Simulation summary

Sr3SbP in P21/c | r2SCAN+rVV10 | average Bader charge of Sr: 1.37 e | average Bader charge of Sb: -2.05 e | average Bader charge of P: -2.07 e
monoclinic Rb$_2$BeAsH in P2$_1$/m, no. 11 | r2SCAN+rVV10 | average Bader charge of Rb: 0.74 e | average Bader charge of Be: 1.54 e | average Bader charge of As: -2.17 e | average Bader charge of H: -0.86 e
BaGdFe2O5 in Pmma | r2SCAN+U | average Bader charge of Ba: 1.56 e | average Bader charge of Gd: 2.16 e | average Bader charge of Fe: 1.58 e | average Bader charge of O: -1.38 e
high-pressure rhombohedral potassium chlorate | r2SCAN | average Bader charge of K: 0.90 e | average Bader charge of Cl: 2.14 e | average Bader charge of O: -1.01 e
Ba2CmMoO6 in P-1 | r2SCAN+U | average Bader charge of Ba: 1.58 e | average QTAIM charge on Cm: 2.06 e | average Bader charge of Mo: 2.65 e | average Bader charge of O: -1.31 e
hexagonal BaPtTe in P-6m2, no. 187 | r2SCAN+rVV10 | average Bader charge of Ba: 1.36 e | average Bader charge of Pt: -0.93 e | average Bader charge of Te: -0.43 e
triclinic Zn$_3$(PO$_4$)$_2$ (zinc phosphate) in P-1, no. 2 | r2SCAN | average Bader charge of Zn: 1.43 e | average Bader charge of P: 3.87 e | average Bader charge of O: -1.51 e
monoclinic Mn$_2$Te$_3$ in P2$_1$/m, no. 11 | r2SCAN | average Bader charge of Mn: 0.95 e | average Bader charge of Te: -0.63 e
Pr2Zr2O7 in Fd-3m | r2SCAN | average Bader charge of Pr: 2.25 e | average Bader charge of Zr: 2.69 e | average Bader charge of O: -1.41 e
tetragonal MgHf$_2$Mo in P4/mmm, no. 123 | r2SCAN | average Bader charge of Hf: 0.32 e | average Bader charge of Mo: -1.76 e
orthorhombic ordered Mg$_{0.5}$Zn$_{0.5}$Ga$_7$ in Cmmm, no. 65 | r2SCAN | average Bader charge of Mg: 1.56 e | average Bader charge of Zn: 0.10 e | average Bader charge of Ga: -0.12 e
orthorhombic TiMn$_6$Al$_6$ in Imm2, no. 44 | r2SCAN | average Bader charge of Ti: 1.25 e | average Bader charge of Mn: -0.74 e | average Bader charge of Al: 0.53 e
W5Mo7 in C2/m | r2SCAN | average Bader charge of W: -0.09 e | average Bader charge of Mo: 0.06 e
orthorhombic MgPdRh$_2$O$_6$ in Cmmm, no. 65 | r2SCAN | average Bader charge of Mg: 1.77 e | average Bader charge of Pd: 1.05 e | average Bader charge of Rh: 1.61 e | average Bader charge of O: -1.01 e
monoclinic Mg$_8$Pt$_2$Ag in C2/m, no. 12 | r2SCAN | average Bader charge of Mg: 1.39 e | average Bader charge of Pt: -4.06 e | average Bader charge of Ag: -3.00 e
monoclinic Hf$_2$ZrNi$_2$Pd$_2$Sb$_4$ in Pm, no. 6 | r2SCAN | average Bader charge of Hf: 1.59 e | average Bader charge of Zr: 1.52 e | average Bader charge of Ni: -0.45 e | average Bader charge of Pd: -0.70 e | average Bader charge of Sb: -0.60 e